First-principles data

Q: What does r2SCAN+rVV10 give for amorphous (Ta₂O₅)₀.₇₃(La₂O₃)₀.₂₇ (remark: a learned potential made the glass)?
A: The amorphous limit of thermal conductivity (Cahill–Pohl) at 300 K is 0.71 W/m·K, the κ_min (Cahill-Pohl, high-T limit) is 0.75 W/m·K, the P-wave velocity VP is 3.89 km/s and the transverse sound velocity is 2.09 km/s.

Task: estimate the r2SCAN+rVV10 result for amorphous (SiO₂)₀.₇₁₈(Al₂O₃)₀.₁₇₆(GeO₂)₀.₁₀₆ (remark: a learned potential made the glass).
Answer: amorphous limit of thermal conductivity (Cahill–Pohl) at 300 K 1.1 W/m·K, κ_min (Cahill-Pohl, high-T limit) 1.2 W/m·K, P-wave velocity VP 5.94 km/s and transverse sound velocity 3.48 km/s

Task: estimate the r2SCAN+rVV10 result for amorphous Ge₂₅As₂₄Te₅₁ (at.%) (remark: a learned potential made the glass; its conductivities tend to be high).
Answer: amorphous limit of thermal conductivity (Cahill–Pohl) at 300 K 0.27 W/m·K, κ_min (Cahill-Pohl, high-T limit) 0.28 W/m·K, P-wave velocity VP 2.40 km/s and transverse sound velocity 1.30 km/s

Q: What does r2SCAN+rVV10 give for amorphous Ge₁₉Sb₂₈Te₃₂Se₂₁ (at.%) (remark: a learned potential made the glass; its conductivities tend to be high)?
A: The amorphous limit of thermal conductivity (Cahill–Pohl) at 300 K is 0.27 W/m·K, the κ_min (Cahill-Pohl, high-T limit) is 0.28 W/m·K, the P-wave velocity VP is 2.37 km/s and the transverse sound velocity is 1.30 km/s.

Task: estimate the r2SCAN+rVV10 result for amorphous N₃₈H₃₀B₁₇Si₁₅ (1.950 g/cm3) (remark: a learned potential made the glass).
Answer: amorphous limit of thermal conductivity (Cahill–Pohl) at 300 K 1.4 W/m·K, κ_min (Cahill-Pohl, high-T limit) 1.9 W/m·K, P-wave velocity VP 7.24 km/s and transverse sound velocity 4.15 km/s

Q: What does r2SCAN+rVV10 give for amorphous N₅₅Si₄₅ (3.076 g/cm3) (remark: a learned potential made the glass)?
A: The amorphous limit of thermal conductivity (Cahill–Pohl) at 300 K is 1.6 W/m·K, the κ_min (Cahill-Pohl, high-T limit) is 2.5 W/m·K, the P-wave velocity VP is 10.4 km/s and the transverse sound velocity is 5.98 km/s.

Task: estimate the r2SCAN+rVV10 result for amorphous As₂₆Sb₃₁Te₁₁Se₃₂ (at.%) (remark: a learned potential made the glass; its conductivities tend to be high).
Answer: amorphous limit of thermal conductivity (Cahill–Pohl) at 300 K 0.27 W/m·K, κ_min (Cahill-Pohl, high-T limit) 0.27 W/m·K, P-wave velocity VP 2.28 km/s and transverse sound velocity 1.23 km/s

Task: estimate the r2SCAN+rVV10 result for amorphous Si70B25Zr5 oxide (remark: a learned potential made the glass).
Answer: amorphous limit of thermal conductivity (Cahill–Pohl) at 300 K 0.94 W/m·K, κ_min (Cahill-Pohl, high-T limit) 1.0 W/m·K, P-wave velocity VP 5.11 km/s and transverse sound velocity 3.04 km/s

Task: estimate the r2SCAN+rVV10 result for amorphous C85Si9N6 at 3.176 g/cm³ (remark: a learned potential made the glass; the glass is under strong stress).
Answer: amorphous limit of thermal conductivity (Cahill–Pohl) at 300 K 1.9 W/m·K, κ_min (Cahill-Pohl, high-T limit) 4.7 W/m·K, P-wave velocity VP 14.2 km/s and transverse sound velocity 8.60 km/s

Q: What does r2SCAN+rVV10 give for amorphous (SnO₂)₀.₇₇(ZnO)₀.₁₃(WO₃)₀.₁ (remark: a learned potential made the glass)?
A: The amorphous limit of thermal conductivity (Cahill–Pohl) at 300 K is 0.90 W/m·K, the κ_min (Cahill-Pohl, high-T limit) is 1.0 W/m·K, the P-wave velocity VP is 4.86 km/s and the transverse sound velocity is 2.54 km/s.

Task: estimate the r2SCAN+rVV10 result for amorphous Si30Ga26Zn25W19 oxide (remark: a learned potential made the glass).
Answer: amorphous limit of thermal conductivity (Cahill–Pohl) at 300 K 0.78 W/m·K, κ_min (Cahill-Pohl, high-T limit) 0.84 W/m·K, P-wave velocity VP 4.15 km/s and transverse sound velocity 2.31 km/s

Q: What does r2SCAN+rVV10 give for amorphous C31N28Si24H17 at 2.571 g/cm³ (remark: a learned potential made the glass)?
A: The amorphous limit of thermal conductivity (Cahill–Pohl) at 300 K is 1.7 W/m·K, the κ_min (Cahill-Pohl, high-T limit) is 2.6 W/m·K, the P-wave velocity VP is 9.79 km/s and the transverse sound velocity is 5.63 km/s.

Q: What does r2SCAN+rVV10 give for amorphous Ge₄₂Si₁₄Te₂₇Se₁₇ (at.%) (remark: a learned potential made the glass; its conductivities tend to be high)?
A: The amorphous limit of thermal conductivity (Cahill–Pohl) at 300 K is 0.37 W/m·K, the κ_min (Cahill-Pohl, high-T limit) is 0.37 W/m·K, the P-wave velocity VP is 2.97 km/s and the transverse sound velocity is 1.68 km/s.

Q: What does r2SCAN+rVV10 give for amorphous Hf51La29Sc20 oxynitride with 19% N (remark: a learned potential made the glass)?
A: The amorphous limit of thermal conductivity (Cahill–Pohl) at 300 K is 0.85 W/m·K, the κ_min (Cahill-Pohl, high-T limit) is 0.94 W/m·K, the P-wave velocity VP is 4.81 km/s and the transverse sound velocity is 2.47 km/s.

Task: estimate the r2SCAN+rVV10 result for amorphous (TiO₂)₀.₈₇(SiO₂)₀.₀₉₃(Nb₂O₅)₀.₀₃₆ (remark: a learned potential made the glass).
Answer: amorphous limit of thermal conductivity (Cahill–Pohl) at 300 K 1.2 W/m·K, κ_min (Cahill-Pohl, high-T limit) 1.5 W/m·K, P-wave velocity VP 6.52 km/s and transverse sound velocity 3.51 km/s

Task: estimate the r2SCAN+rVV10 result for amorphous Al₀.₅₈Si₀.₄₂O₁.₂₈₆N₀.₂₈₂ (remark: a learned potential made the glass).
Answer: amorphous limit of thermal conductivity (Cahill–Pohl) at 300 K 1.3 W/m·K, κ_min (Cahill-Pohl, high-T limit) 1.7 W/m·K, P-wave velocity VP 7.57 km/s and transverse sound velocity 4.29 km/s

Q: What does r2SCAN+rVV10 give for amorphous Si89C6N5 at 2.272 g/cm³ (remark: a learned potential made the glass)?
A: The amorphous limit of thermal conductivity (Cahill–Pohl) at 300 K is 1.1 W/m·K, the κ_min (Cahill-Pohl, high-T limit) is 1.3 W/m·K, the P-wave velocity VP is 7.71 km/s and the transverse sound velocity is 4.64 km/s.

Task: estimate the r2SCAN+rVV10 result for amorphous Si67C33 at 2.376 g/cm³ (remark: a learned potential made the glass).
Answer: amorphous limit of thermal conductivity (Cahill–Pohl) at 300 K 1.3 W/m·K, κ_min (Cahill-Pohl, high-T limit) 1.7 W/m·K, P-wave velocity VP 8.34 km/s and transverse sound velocity 5.26 km/s